DFT results

Q: What does r²SCAN+rVV10 shifted to the HSE06 gap give for C$_6$H$_4$Ag$_2$N$_2$O$_5$ [P2$_1$/c, #14]?
A: The refractive index extrapolated to infinite wavelength is 1.90, the clamped-ion dielectric permittivity ε(∞) is 3.62, the index of refraction at 589 nm is 1.97, the long-wavelength Δn is 0.228, the double refraction for 589 nm light is 0.254 and the V$_d$ is 17.

Task: estimate the r²SCAN+rVV10 result for Al(110) deposited on BaMgF$_4$(010), fit 2 (remark: this method failed a lab check: work of separation).
Answer: ideal work of separation 0.531 J m-2

Q: What does r²SCAN+rVV10 give for Li$_2$PaScTe$_4$ [P2/m, #10]?
A: The volume is 27.2 Å³/atom.

Q: What does r2SCAN give for ordered Cs$_{0.5}$K$_{0.5}$ClO$_4$ [R$\bar{3}$m, #166] (remark: without LO-TO splitting)?
A: The highest Γ-point phonon frequency is 1143 cm-1.

Q: What does r2SCAN give for Bi$_{15}$InNb$_{16}$O$_{64}$ [P1, #1]?
A: The volume is 13.6 Å³/atom.

Task: estimate the r2SCAN result for AlCoCr$_4$S$_8$ [F$\bar{4}$3m, #216].
Answer: constant-volume specific heat capacity at 298 K 0.551 J g⁻¹ K⁻¹

Task: estimate the r2SCAN result for Pd$_5$SrY$_4$ [P4/mmm, #123].
Answer: formation energy per atom -0.83 eV per atom

Task: estimate the r²SCAN+rVV10 result for RbNaAl₂Cl₈ [R-3].
Answer: average Bader volume of Rb 28.9 Å3, average Bader volume of Na 9.4 Å3, average Bader volume of Al 4.5 Å3 and average Bader volume of Cl 33.7 Å3